First-principles data

formula; theory; mean phonon wavenumber at the HSE06 level [cm⁻¹]; ZPE (HSE06) [meV/atom]; wavenumber of the softest cell-doubling phonon with the HSE06 hybrid functional (negative when imaginary) [cm⁻¹]; upper limit of the phonon spectrum calculated with HSE06 [cm⁻¹]; HSE06-calculated single-axis √⟨u²⟩ of O at T = 0 K [Å]; HSE06 mean force constant of O [N/m]
spinel Mg₂GeO₄; harmonic phonons in HSE06 (as a correction to r2SCAN's); 426; 79.2; 146; 811; 0.0504; 258